Simulation summary

## ZrFeBe2 [R-3m], spin-unpolarized
r²SCAN results
crystallographic density Dx: 5.70 g/cm^3
cohesive energy Ec: 4.51 eV atom⁻¹
density of states at the Fermi level: 0.66 per eV per atom

## ScN [P63/mmc]
r²SCAN results
crystallographic density Dx: 4.30 g/cm^3
cohesive energy Ec: 6.50 eV atom⁻¹
experiment: ScN (cubic, Fm-3m): density = 4.21 g/cm³ (theoretical (fully dense) density); ScN (rock-salt, Fm-3m): cohesive energy = 6.7 eV per atom

## Li2AuGa [F-43m]
r²SCAN results
crystallographic density Dx: 7.93 g/cm^3
cohesive energy Ec: 2.88 eV atom⁻¹
density of states at the Fermi level: 0.28 per eV per atom

## CsAgSiCl6 [P21]
r2SCAN+rVV10 results
crystallographic density Dx: 3.18 g/cm^3
energy above the lowest-energy combination of other phases: 19 meV atom⁻¹
cohesive energy Ec: 3.34 eV atom⁻¹

## ThOTe [P4/nmm]
r2SCAN+rVV10 results
crystallographic density Dx: 9.58 g/cm^3
energy above the lowest-energy combination of other phases: -97 meV atom⁻¹
cohesive energy Ec: 6.86 eV atom⁻¹
experiment: density = 9.72 g/cm³ (PbFCl type, X-ray density, X-ray diffraction)

## TlScS2 [R-3m]
r²SCAN results
crystallographic density Dx: 5.58 g/cm^3

## KTlO [C2/m]
vdW-DF3-opt2 results
crystallographic density Dx: 6.21 g/cm^3
energy above the lowest-energy combination of other phases: -80 meV atom⁻¹

## CrCoSi [Pnma]
r²SCAN results
crystallographic density Dx: 6.43 g/cm^3
energy above the lowest-energy combination of other phases: -62 meV atom⁻¹
cohesive energy Ec: 4.68 eV atom⁻¹

## KLiBe2H6 [I4/mmm]
r²SCAN results
crystallographic density Dx: 1.05 g/cm^3
cohesive energy Ec: 2.66 eV atom⁻¹

## UPSe [P4/nmm]
r²SCAN results
crystallographic density Dx: 8.85 g/cm^3
energy above the lowest-energy combination of other phases: -36 meV atom⁻¹
cohesive energy Ec: 5.10 eV atom⁻¹
density of states at the Fermi level: 0.63 per eV per atom

## GaTeBr3Cl4 [P213]
r2SCAN+D4 results
crystallographic density Dx: 3.12 g/cm^3
energy above the lowest-energy combination of other phases: 2 meV atom⁻¹

## RbAuS2 [P4/mbm]
r2SCAN+rVV10 results
crystallographic density Dx: 5.56 g/cm^3
energy above the lowest-energy combination of other phases: -30 meV atom⁻¹
cohesive energy Ec: 3.40 eV atom⁻¹

## Pb2ScTaO6 [R3]
PBE results
crystallographic density Dx: 8.78 g/cm^3
energy above the lowest-energy combination of other phases: -5 meV atom⁻¹
cohesive energy Ec: 6.05 eV atom⁻¹

## Lu4Nb3VO16 [C2]
r2SCAN+rVV10 results
crystallographic density Dx: 7.64 g/cm^3
cohesive energy Ec: 7.14 eV atom⁻¹

## CoNiBeSi [R-3m]
r²SCAN results
crystallographic density Dx: 6.63 g/cm^3
energy above the lowest-energy combination of other phases: 13 meV atom⁻¹
cohesive energy Ec: 4.96 eV atom⁻¹
density of states at the Fermi level: 0.36 per eV per atom

## CsAu(BrO3)4 [C2]
r²SCAN results
crystallographic density Dx: 4.37 g/cm^3
energy above the lowest-energy combination of other phases: 281 meV atom⁻¹
cohesive energy Ec: 2.46 eV atom⁻¹